r2SCAN+U run on monoclinic Tl2CoF4 (No. 12) finished: cell volume = 234.6 Å³, number of formula units Z = 2